Simulation summary

scandium gallium oxide (ScGaO₃) [C2/c, No. 15], free carriers (electrons); r2SCAN+SOC; peak τ-scaled power factor σS²/τ at 300 K under the constraint abs(S) ≥ 100 μV K⁻¹ 3.0 ×10¹⁰ W/(m K² s); peak τ-scaled power factor σS²/τ at 600 K under the constraint abs(S) ≥ 100 μV K⁻¹ 9.8 ×10¹⁰ W/(m K² s)
Sr₃TeSe₂ [Immm, No. 71], free carriers (electrons); r2SCAN+SOC; maximum S²σ/τ at 300 K 10 ×10¹⁰ W/(m K² s); maximum S²σ/τ at 600 K 27 ×10¹⁰ W/(m K² s); maximum S²σ/τ at 900 K 47 ×10¹⁰ W/(m K² s)